amorphous Sb₄₇Te₅₃
functional: r2SCAN+rVV10
remark: a learned potential made the glass; this method failed its lab check; its conductivities tend to be low
Allen-Feldman thermal conductivity (100 K): 0.148 W/(m K)
Allen-Feldman thermal conductivity (150 K): 0.154 W/(m K)
Allen-Feldman thermal conductivity (200 K): 0.156 W/(m K)
Allen-Feldman thermal conductivity (250 K): 0.157 W/(m K)
Allen-Feldman thermal conductivity (400 K): 0.159 W/(m K)
Allen-Feldman thermal conductivity (500 K): 0.159 W/(m K)

Ga₂CuPtCa (I4̄m2)
functional: r2SCAN
states at the Fermi level per eV per atom of its element (Ca 3d): 0.41
states at the Fermi level per eV per atom of its element (Pt 5d): 0.35
states at the Fermi level per eV per atom of its element (Cu 3d): 0.13
states at the Fermi level per eV per atom of its element (Ga 4s): 0.055
states at the Fermi level per eV per atom of its element (Ga 4p): 0.52

Xe (Im-3m)
functional: rVV10
volume: 55 Å³ per atom

Mg4CoO5 (P-1)
functional: r2SCAN+U
electron mass (at 3° from b): 13 m_e
electron mass (at 16° from [111]): 26 m_e

Co₃Ge (Fm3̄m)
functional: r2SCAN
elastic constant (C11): 260 GPa
elastic constant (C12): 168 GPa
elastic constant (C44): 120 GPa

NiSnSe3 (C2/m)
functional: rev-vdW-DF2
volume: 25 Å³ per atom

corundum (Al₂O₃), hole-type charge carriers
functional: PBEsol on HSE06 bands with spin–orbit coupling
highest phonon energy: 113 meV

Zn2GaAl (C2/m), at 8 GPa
functional: MACE-MPA-0 (machine-learned potential)
lowest optical phonon at the zone centre (negative if imaginary): 57.63 cm⁻¹

OsBa₂C₂ (Immm)
functional: r2SCAN
volume: 21 Å³ per atom

Nb6BiSb (Fmmm)
functional: r2SCAN
net moment: 0.0 μB per atom

Y₂C₃N₆ (R3̄c), Cuᵢ defect
functional: r2SCAN with HSE06 band edges
remark: further charges may be stable
zero phonon line (hole capture at charge -1): 3.43 eV
relaxation energy (hole capture at charge -1): 1.22 eV
mean phonon energy (hole capture at charge -1): 47 meV
lower bound on the Huang Rhys factor (hole capture at charge -1): 25.8
classical barrier to nonradiative capture (hole capture at charge -1): 1.01 eV
emission peak if radiative (hole capture at charge -1): 2.22 eV

Na₄KF₅ (C2/m)
functional: r2SCAN
energy of formation: -2.9 eV per atom

BeGeAs2 (I-42d), carriers: holes
functional: PBEsol, with the gap widened to HSE06's
electronic permittivity with the gap widened to HSE06's: 11.0
static permittivity with the gap widened to HSE06's: 12.1

TiHf₅S₆ (P6̄2m), -1% biaxial strain in the (0001) plane
functional: r2SCAN
lowest optical phonon at the zone centre (negative if imaginary): 132.0 cm⁻¹

MgCd2S3 (Imm2)
functional: r2SCAN with spin–orbit coupling
r2SCAN gap with the coupling: 2.23 eV

Hf3As4 (I-43d)
functional: HSE06
volume: 19 Å³ per atom

monoclinic β-MoO₃(102̄) slab
functional: r2SCAN
surface energy: 0.3 J/m²

Co₄LaB₄ (P4₂/n)
functional: r2SCAN
mean Bader charge (La): 1.58 e
mean Bader charge (Co): 0.00 e
mean Bader charge (B): -0.39 e

PtEu₂BaO₅ (P4̄b2)
functional: r2SCAN
interband ε2 (3 eV): 0.34
interband ε2 (5 eV): 2.3

NiBa₂Si₃ (P6̄2m)
functional: r2SCAN
volume: 24 Å³ per atom

K₂Sb₂SSe₃ (P1)
functional: PBEsol
remark: doubtful
mean electronic relative permittivity: 6.829
long-wavelength refractive index (mean over directions): 2.613

MnAg₂GeS₄ (Pna2₁)
functional: r2SCAN
computed least direct gap: 1.52 eV

YBaCuFeO5 (P4mm)
functional: TM
remark: not the ground state
density of states within about 0.2 eV of the Fermi level: 0.167 states/eV per atom
spin polarisation near the Fermi level: -2.66 %
largest spin moment on one atom: 3.745 μB

Sc4TeS2 (Cmcm)
functional: r2SCAN
bulk modulus: 89 GPa